DFT results

Calculations on Pb₃Na₂Cl₈ (C2/m, monoclinic) with r²SCAN+rVV10 yield a Na–Cl nearest-neighbor distance of 2.73 Å and a Pb–Cl nearest-neighbor distance of 2.80 Å.
Calculations on Ga₃PdCa₃Ge₂ (P-62m, hexagonal) with DFT-r2SCAN yield a Ga–Ge nearest-neighbor distance of 2.72 Å, a Pd–Ga nearest-neighbor distance of 2.72 Å and a Ca–Pd nearest-neighbor distance of 2.93 Å.
With DFT-r2SCAN, we obtain for TlSb₄F₁₃ (I-4, tetragonal) a Sb–F nearest-neighbor distance of 1.95 Å and a Tl–F nearest-neighbor distance of 2.78 Å.
Calculations on ScLa₃ (C2/m, monoclinic) with DFT-r2SCAN yield a nearest-neighbour La–La distance of 3.46 Å and a La–Sc nearest-neighbor distance of 3.56 Å.